Simulation summary

| Formula | Space group | Case | lab value | Theory | Result |
|---|---|---|---|---|---|
| Mg3WP4 | P-3 | - | - | PET-MAD, harmonic, on a structure that the potential relaxed and DFT didn't | upper-to-lower edge frequency ratio of the lowest phonon band gap (machine-learning potential, 1 if no gap) 1.08; zero-point energy from a machine-learned potential 46.2 meV atom⁻¹; S_vib (298 K, MLIP) 200.0 J/(mol K) |
| CuHg3AlO5 | P21 | - | - | PET-OMat, harmonic, on a structure that the potential relaxed and DFT didn't | upper-to-lower edge frequency ratio of the lowest phonon band gap (machine-learning potential, 1 if no gap) 1; zero-point energy from a machine-learned potential 55.1 meV atom⁻¹; S_vib (298 K, MLIP) 284 J/(mol K) |
| Ag2IrGa | P4mm | - | - | PET-MAD, harmonic, on a structure that the potential relaxed and DFT didn't | upper-to-lower edge frequency ratio of the lowest phonon band gap (machine-learning potential, 1 if no gap) 1; zero-point energy from a machine-learned potential 22.7 meV atom⁻¹; S_vib (298 K, MLIP) 164.8 J/(mol K) |
| YOsSi | Pnma | - | - | a learned potential, harmonic, on a structure that the potential relaxed and DFT didn't | upper-to-lower edge frequency ratio of the lowest phonon band gap (machine-learning potential, 1 if no gap) 1.3; zero-point energy from a machine-learned potential 36.0 meV atom⁻¹; S_vib (298 K, MLIP) 93.6 J/(mol K) |
| Ag | P63/mmc | - | Ag (native silver, Fm-3m): standard entropy 42.55 J/(mol K) (298 K) | a learned potential, harmonic, on a structure that the potential relaxed and DFT didn't | upper-to-lower edge frequency ratio of the lowest phonon band gap (machine-learning potential, 1 if no gap) 1; zero-point energy from a machine-learned potential 21.3 meV atom⁻¹; S_vib (298 K, MLIP) 41.4 J/(mol K) |
| Mg5P2Te2 | P-3m1 | - | - | PET-MAD, harmonic, on a structure that the potential relaxed and DFT didn't | upper-to-lower edge frequency ratio of the lowest phonon band gap (machine-learning potential, 1 if no gap) 1; zero-point energy from a machine-learned potential 36.5 meV atom⁻¹; S_vib (298 K, MLIP) 272.7 J/(mol K) |
| BNOSr | R-3c | - | - | a learned potential, harmonic, on a structure that the potential relaxed and DFT didn't | upper-to-lower edge frequency ratio of the lowest phonon band gap (machine-learning potential, 1 if no gap) 1.05; zero-point energy from a machine-learned potential 97.0 meV atom⁻¹; S_vib (298 K, MLIP) 68.8 J/(mol K) |
| HfPS6Sb | P-1 | - | - | PET-MAD, harmonic, on a structure that the potential relaxed and DFT didn't | upper-to-lower edge frequency ratio of the lowest phonon band gap (machine-learning potential, 1 if no gap) 1.05; zero-point energy from a machine-learned potential 41.2 meV atom⁻¹; S_vib (298 K, MLIP) 280.8 J/(mol K) |
| AlB2-type B2Sc | P6/mmm | - | - | a learned potential, harmonic, on a structure that the potential relaxed and DFT didn't | upper-to-lower edge frequency ratio of the lowest phonon band gap (machine-learning potential, 1 if no gap) 1; zero-point energy from a machine-learned potential 92.2 meV atom⁻¹; S_vib (298 K, MLIP) 32.4 J/(mol K) |
| Ag2MnNiO4 | P2/c | - | - | a learned potential, harmonic, on a structure that the potential relaxed and DFT didn't | upper-to-lower edge frequency ratio of the lowest phonon band gap (machine-learning potential, 1 if no gap) 1; zero-point energy from a machine-learned potential 63.1 meV atom⁻¹; S_vib (298 K, MLIP) 168.0 J/(mol K) |
| CsH3SSe | Cm | - | - | a learned potential, harmonic, on a structure that the potential relaxed and DFT didn't | upper-to-lower edge frequency ratio of the lowest phonon band gap (machine-learning potential, 1 if no gap) 1.22; zero-point energy from a machine-learned potential 113.7 meV atom⁻¹; S_vib (298 K, MLIP) 192.0 J/(mol K) |
| Al31WO48 | R3 | element: W | - | a learned potential, harmonic, on a structure that the potential relaxed and DFT didn't | upper-to-lower edge frequency ratio of the lowest phonon band gap (machine-learning potential, 1 if no gap) 1; zero-point energy from a machine-learned potential 93.3 meV atom⁻¹; S_vib (298 K, MLIP) 824 J/(mol K); W phonon band center (MLIP) 192 cm^-1; √⟨u²⟩ per Cartesian direction for W at T = 298 K (machine-learned force field) 0.045 Å |
| BaIn2Pt5 | Pnnm | - | - | PET-MAD, harmonic, on a structure that the potential relaxed and DFT didn't | upper-to-lower edge frequency ratio of the lowest phonon band gap (machine-learning potential, 1 if no gap) 1; zero-point energy from a machine-learned potential 18.9 meV atom⁻¹; S_vib (298 K, MLIP) 363.2 J/(mol K) |
| Y5Ga2Pb13 | P4/mmm | element: Y | - | a learned potential, harmonic, on a structure that the potential relaxed and DFT didn't | upper-to-lower edge frequency ratio of the lowest phonon band gap (machine-learning potential, 1 if no gap) 1; zero-point energy from a machine-learned potential 14.2 meV atom⁻¹; S_vib (298 K, MLIP) 1052 J/(mol K); Y phonon band center (MLIP) 90 cm^-1; √⟨u²⟩ per Cartesian direction for Y at T = 298 K (machine-learned force field) 0.155 Å |
| Gd2InSbO7 | Imma | - | - | a learned potential, harmonic, on a structure that the potential relaxed and DFT didn't | upper-to-lower edge frequency ratio of the lowest phonon band gap (machine-learning potential, 1 if no gap) 1.02; zero-point energy from a machine-learned potential 63.9 meV atom⁻¹; S_vib (298 K, MLIP) 229 J/(mol K) |
| CHf2O2 | P21/m | - | - | PET-MAD, harmonic, on a structure that the potential relaxed and DFT didn't | upper-to-lower edge frequency ratio of the lowest phonon band gap (machine-learning potential, 1 if no gap) 1.12; zero-point energy from a machine-learned potential 66.8 meV atom⁻¹; S_vib (298 K, MLIP) 99.5 J/(mol K) |
| HfPZn | P3m1 | - | - | PET-MAD, harmonic, on a structure that the potential relaxed and DFT didn't | upper-to-lower edge frequency ratio of the lowest phonon band gap (machine-learning potential, 1 if no gap) 1.12; zero-point energy from a machine-learned potential 36.1 meV atom⁻¹; S_vib (298 K, MLIP) 97.2 J/(mol K) |
| InGaSb4 | Cm | - | - | a learned potential, harmonic, on a structure that the potential relaxed and DFT didn't | upper-to-lower edge frequency ratio of the lowest phonon band gap (machine-learning potential, 1 if no gap) 1; zero-point energy from a machine-learned potential 22.9 meV atom⁻¹; S_vib (298 K, MLIP) 256.2 J/(mol K) |
| CaCrO7P2 | P-1 | element: Ca | - | a learned potential, harmonic, on a structure that the potential relaxed and DFT didn't | upper-to-lower edge frequency ratio of the lowest phonon band gap (machine-learning potential, 1 if no gap) 1.04; zero-point energy from a machine-learned potential 92.4 meV atom⁻¹; S_vib (298 K, MLIP) 179 J/(mol K); Ca phonon band center (MLIP) 203 cm^-1 |
| AlIn2O4 | P2/m | - | - | PET-MAD, harmonic, on a structure that the potential relaxed and DFT didn't | upper-to-lower edge frequency ratio of the lowest phonon band gap (machine-learning potential, 1 if no gap) 1.05; zero-point energy from a machine-learned potential 68.8 meV atom⁻¹; S_vib (298 K, MLIP) 133.0 J/(mol K) |
| Nd2PbPd | P21/c | - | - | PET-OMat, harmonic, on a structure that the potential relaxed and DFT didn't | upper-to-lower edge frequency ratio of the lowest phonon band gap (machine-learning potential, 1 if no gap) 1; zero-point energy from a machine-learned potential 15.0 meV atom⁻¹; S_vib (298 K, MLIP) 202.4 J/(mol K) |
| defect chalcopyrite HgIn2Te4 | I-4 | - | - | a learned potential, harmonic, on a structure that the potential relaxed and DFT didn't | upper-to-lower edge frequency ratio of the lowest phonon band gap (machine-learning potential, 1 if no gap) 1.2; zero-point energy from a machine-learned potential 19.2 meV atom⁻¹; S_vib (298 K, MLIP) 331.1 J/(mol K) |
| Bi4C3Sc | P3 | - | - | PET-MAD, harmonic, on a structure that the potential relaxed and DFT didn't | upper-to-lower edge frequency ratio of the lowest phonon band gap (machine-learning potential, 1 if no gap) 1; zero-point energy from a machine-learned potential 72.3 meV atom⁻¹; S_vib (298 K, MLIP) 278.4 J/(mol K) |
| Cr2Mo2Te5 | P-1 | - | - | PET-OMat, harmonic, on a structure that the potential relaxed and DFT didn't | upper-to-lower edge frequency ratio of the lowest phonon band gap (machine-learning potential, 1 if no gap) 1.03; zero-point energy from a machine-learned potential 25.2 meV atom⁻¹; S_vib (298 K, MLIP) 350.1 J/(mol K) |
| Ag4Ca3Si3 | Amm2 | - | - | PET-MAD, harmonic, on a structure that the potential relaxed and DFT didn't | upper-to-lower edge frequency ratio of the lowest phonon band gap (machine-learning potential, 1 if no gap) 1; zero-point energy from a machine-learned potential 30.1 meV atom⁻¹; S_vib (298 K, MLIP) 348 J/(mol K) |
| AuInMoS4 | P2 | - | - | PET-MAD, harmonic, on a structure that the potential relaxed and DFT didn't | upper-to-lower edge frequency ratio of the lowest phonon band gap (machine-learning potential, 1 if no gap) 1.04; zero-point energy from a machine-learned potential 40.2 meV atom⁻¹; S_vib (298 K, MLIP) 219.1 J/(mol K) |
| Ga3P2Rh | Cm | - | - | PET-MAD, harmonic, on a structure that the potential relaxed and DFT didn't | upper-to-lower edge frequency ratio of the lowest phonon band gap (machine-learning potential, 1 if no gap) 1.11; zero-point energy from a machine-learned potential 39.5 meV atom⁻¹; S_vib (298 K, MLIP) 175.8 J/(mol K) |
| Co2InZr2 | P4/mbm | - | - | a learned potential, harmonic, on a structure that the potential relaxed and DFT didn't | upper-to-lower edge frequency ratio of the lowest phonon band gap (machine-learning potential, 1 if no gap) 1.04; zero-point energy from a machine-learned potential 27.1 meV atom⁻¹; S_vib (298 K, MLIP) 177.5 J/(mol K) |
| PbMn4O8 | C2/m | - | - | a learned potential, harmonic, on a structure that the potential relaxed and DFT didn't | upper-to-lower edge frequency ratio of the lowest phonon band gap (machine-learning potential, 1 if no gap) 1; zero-point energy from a machine-learned potential 65.1 meV atom⁻¹; S_vib (298 K, MLIP) 246 J/(mol K) |
| Sr4ScO5 | I4/m | - | - | PET-OMat, harmonic, on a structure that the potential relaxed and DFT didn't | upper-to-lower edge frequency ratio of the lowest phonon band gap (machine-learning potential, 1 if no gap) 1.1; zero-point energy from a machine-learned potential 43.3 meV atom⁻¹; S_vib (298 K, MLIP) 282 J/(mol K) |
| BaLaO2 | R-3m | - | - | PET-MAD, harmonic, on a structure that the potential relaxed and DFT didn't | upper-to-lower edge frequency ratio of the lowest phonon band gap (machine-learning potential, 1 if no gap) 1; zero-point energy from a machine-learned potential 32.9 meV atom⁻¹; S_vib (298 K, MLIP) 130.0 J/(mol K) |
| AgLaMgSe3 | Pnma | - | - | PET-MAD, harmonic, on a structure that the potential relaxed and DFT didn't | upper-to-lower edge frequency ratio of the lowest phonon band gap (machine-learning potential, 1 if no gap) 1; zero-point energy from a machine-learned potential 23.4 meV atom⁻¹; S_vib (298 K, MLIP) 244.2 J/(mol K) |